Br6 Cu5 Li1 (P3m1) by r2SCAN+rVV10 -> shortest Li–Br bond length 2.40 Å, shortest Cu–Br bond length 2.43 Å